orthorhombic Ba2MoO5 (Pnma, orthorhombic) by r2SCAN => cell volume V (Z = 4) 489.0 Å³
sphene (CaO5SiTi) (C2/c, monoclinic) by r2SCAN+D4 => unit-cell volume 365.1 Å³, number of formula units Z 4
trigonal Al2InN3 (P-3m1, trigonal) by PET-OMat-S (machine-learned potential) => cell volume (6 atoms) 59.56 Å³
monoclinic Cl2CrO2 (P2_1, monoclinic) by r2SCAN+D3(BJ) => unit cell volume (Z = 2) 205.7 Å³
monoclinic AgAu2O6Pd3 (P2/m, monoclinic) by PBEsol => unit-cell volume 162.0 Å³, number of atoms in the cell 12
Sr2Br3 (R3) by HSEsol => volume of the conventional unit cell (hexagonal axes) 1110 Å³, number of atoms in the cell 30
cubic Ca3Ga (Fm-3m, cubic) by PET-MAD-S 1.6 (machine-learned potential) => unit cell volume (16 atoms) 480.8 Å³, volume per atom 30.05 Å³
triclinic GeScW2 (P-1, triclinic) by r2SCAN => unit cell volume (80 atoms) 1397 Å³
rutile-type O2Ta by PW91 => unit cell volume (6 atoms) 71.71 Å³
orthorhombic GeO8Sn3 (Immm, orthorhombic) by r2SCAN => unit cell volume 273.1 Å³, number of formula units Z 2
ReNi5Al (P4/mmm) by r2SCAN => volume of the unit cell 86.46 Å³, number of formula units Z 1, volume per atom 12.35 Å³
tetragonal CdP4 (P4_12_12, tetragonal) by PET-OMat-S (machine-learned potential) => unit cell volume 419.9 Å³, number of atoms in the cell 20
cubic CaMoO3 by PBEsol => unit-cell volume 59.81 Å³, number of formula units Z 1
tetragonal Be2CoPd2 (I4/mmm, tetragonal) by r2SCAN => unit cell volume (Z = 2) 108.9 Å³, volume per atom 10.89 Å³
tetragonal MoRu (P4/nmm, tetragonal) by SOGGA11 => conventional cell volume (Z = 2) 60.26 Å³
orthorhombic H2O2Zn (Pmn2_1, orthorhombic) by r2SCAN => unit-cell volume 86.60 Å³, number of atoms in the cell 10
monoclinic Au2HgS2 (C2/m, monoclinic) by r2SCAN+rVV10 => conventional cell volume (10 atoms) 238.8 Å³
HfPd8 (I4/mmm) by r2SCAN => volume of the unit cell 275.9 Å³, number of atoms in the cell 18
rhombohedral AgSScSe (R-3m, rhombohedral) by PBEsol => unit cell volume (hexagonal axes) 486.7 Å³, number of formula units Z 6
cubic Ge13Os4Tb3 (Pm-3n, cubic) by r2SCAN => unit cell volume (Z = 2) 736.4 Å³
orthorhombic CuHfMnS4 (Imma, orthorhombic) by r2SCAN => unit cell volume (28 atoms) 533.7 Å³, volume per atom 19.06 Å³
trigonal Ba2F6Zn (P-3m1, trigonal) by r2SCAN => unit cell volume (Z = 1) 130.5 Å³
tetragonal CsNaTe (P4/nmm, tetragonal) by PET-MAD-S 1.6 (machine-learned potential) => unit-cell volume 240.7 Å³, number of formula units Z 2
hexagonal MgO2Zn (P-6m2, hexagonal) by LDA => cell volume V 43.42 Å³, number of atoms in the cell 4